With r2SCAN+rVV10, we obtain for Tl2SnTeSe (space group P21/m) a states at Fermi level with spin-orbit coupling of 0.07 per eV per atom.

With HSE06 with spin–orbit coupling, we obtain for ScPtP (space group Pnma, orthorhombic) a undoped Seebeck coefficient (a, 300 K) of -23 μV/K, a undoped Seebeck coefficient (a, 600 K) of -45 μV/K, a undoped Seebeck coefficient (a, 900 K) of -56 μV/K, a undoped Seebeck coefficient (b, 300 K) of 2 μV/K, a undoped Seebeck coefficient (b, 600 K) of -2 μV/K and a undoped Seebeck coefficient (b, 900 K) of -8 μV/K.

With r2SCAN+rVV10, we obtain for CmTe2O5Br (space group I4/mmm) an energy above hull of 0.0 meV/atom, a cohesive energy of 4.59 eV/atom, a density of 8.17 g/cm³, a net moment of 0.00 μB per formula unit and a formation energy with spin-orbit coupling of -1.803 eV/atom.

Calculations on CoOF3 (space group C2/m, monoclinic) with r2SCAN+U+rVV10 yield a largest spin moment within a sphere of 3.08 μB.

Calculations on Co2NiAl3 (space group C2/m, monoclinic) with rVV10 yield a density of states within about 0.2 eV of the Fermi level of 0.461 states/eV per atom.

Calculations on Zr4VCrN6 (space group C2/m, monoclinic) with r2SCAN yield a density of 6.774 g/cm³, a mean distance to the nearest neighbour of 2.006 Å, a lattice constant a of 12.52 Å, a lattice constant b of 3.105 Å, a lattice constant c of 7.273 Å and a β of the conventional cell of 106.9 °.

With r2SCAN, we obtain for Ag2Au (space group Cmcm, orthorhombic) a states at Fermi level with spin-orbit coupling of 0.28 per eV per atom.

Calculations on Cd2CoBr6 (space group P-31m, trigonal) with r2SCAN+U+rVV10 yield a mean electron mass of 2.60 m_e.

Calculations on Mn(N2H4)(SO4) (space group Pccn, orthorhombic) with HSE06 yield a calculated least direct gap of 5.37 eV.

With r2SCAN, we obtain for Ba3AlHO4 (space group Pnma) (at 300 K) a lattice thermal conductivity within one 100 nm grain (a) of 1.4 W/(m K), a lattice thermal conductivity within one 100 nm grain (b) of 1.4 W/(m K) and a lattice thermal conductivity within one 100 nm grain (c) of 1.4 W/(m K).

Calculations on P-4m2 CdZnTe2(100) [zincblende (110)] on F-43m InAs(110) with r2SCAN+rVV10 yield a work of separation of 1.07 J/m², a shortest distance across of 2.58 Å and an interface dipole of 0.05 eV.

With HSE06 with spin–orbit coupling, we obtain for CB electrons in LiBeN (space group P2_1/c, monoclinic) a highest power factor over relaxation time (300 K) of 3.4 ×10¹⁰ W/(m K² s), a highest power factor over relaxation time (600 K) of 9.5 ×10¹⁰ W/(m K² s) and a highest power factor over relaxation time (900 K) of 18 ×10¹⁰ W/(m K² s).

With r2SCAN with HSE06 band edges, we obtain for the Mo(Zn) defect in ZnMo2O7 (space group P2_1, monoclinic) a zero phonon line (hole capture at charge +1) of 2.63 eV, a relaxation energy (hole capture at charge +1) of 0.85 eV, a mean phonon energy (hole capture at charge +1) of 66 meV, a classical barrier to nonradiative capture (hole capture at charge +1) of 0.93 eV, an emission peak if radiative (hole capture at charge +1) of 1.78 eV and an emission width at 300 K (hole capture at charge +1) of 0.60 eV.

Calculations on MgWO4 (magnesium tungsten oxide) (space group P2/c, monoclinic) (at 600 K) with r2SCAN yield a frequency below which heat is carried (50%) of 65 cm-1 and a frequency below which heat is carried (90%) of 350 cm-1.

With PBEsol, we obtain for Ag3CuBr8 (space group R-3m, rhombohedral) (at 1 GPa) a reflectance at 589 nm of 29.87 %, a refractive index at 589 nm of 1.225, an extinction coefficient at 589 nm of 1.427, a refractive index at 193 nm of 2.316 and an extinction coefficient at 193 nm of 1.051.

Calculations on CaNiVO(PO4)2 (space group Pnma, orthorhombic) with r2SCAN+U yield a bulk over shear modulus of 1.86, a longitudinal sound speed of 6.74 km/s, a transverse sound speed of 3.77 km/s, a mean sound speed of 4.20 km/s, a Debye temperature of 548 K and a minimum lattice thermal conductivity of 1.5 W/(m K).

With r2SCAN, we obtain for PtBiAs (space group P2_13, cubic) a states at the Fermi level per eV per atom of its element (Pt 5d) of 0.055, a states at the Fermi level per eV per atom of its element (Bi 6s) of 0.012, a states at the Fermi level per eV per atom of its element (Bi 6p) of 0.12, a states at the Fermi level per eV per atom of its element (As 4s) of 0.016 and a states at the Fermi level per eV per atom of its element (As 4p) of 0.12.

Calculations on L12 Ni3Sn (+1.2% uniaxial strain along [001]) with r2SCAN yield a mean Fermi velocity of 1.524 10⁵ m/s, an energy relative to the unstrained cell of 0.880 meV/atom and a uniaxial stress, positive in tension of 2.021 GPa.

Calculations on Ra3Yb4O9 (space group R32) with r2SCAN yield a sizes of spin moments (with spin-orbit coupling, Yb) of 0.85 μB and a net spin moment (with spin-orbit coupling) of 3.66 μB per formula unit.

With r2SCAN, we obtain for Co3GeSi2 (space group P6/mmm, hexagonal) a reflectance (450 nm) of 33 %, a reflectance (550 nm) of 56 %, a reflectance (633 nm) of 63 % and a reflectance (650 nm) of 63 %.

Calculations on Sr2GeO4 (strontium orthogermanate) (space group P2_1/c, monoclinic) with perturbation theory (r2SCAN) yield an electronic permittivity, as AMSET was given it of 3.2.

With r2SCAN+rVV10 shifted to the HSE06 gap, we obtain for HgBeTe2 (space group Pmc21) a calculated onset above band gap of 0.36 eV, an onset of direct absorption at 10 per μm of 2.54 eV, a direct absorption at 589 nm of 4.9 per μm and an efficiency of an ideal solar cell 0.5 μm thick by direct absorption of 22.9 %.

With r2SCAN+rVV10, we obtain for amorphous Zr57La33Y10 oxide (remark: a learned potential made the glass) a density of 5.724 g/cm³, a Young's modulus of 112.117 GPa, a mean coordination of the cations of 6.569, a mean bond length of 2.270 Å and a formation energy of -3.737 eV/atom.

Calculations on Sr2MgAu (space group R3m) with r2SCAN yield an electrons per atom (filled shells, Au 5d) of 9.9 and a band centre from the Fermi level (filled shells, Au 5d) of -4.89 eV.